Simulation summary

orthorhombic CuS₂Cl (No. 20)
functional: LDA
cell volume (Z = 4): 320.7 Å³
volume per atom: 20.04 Å³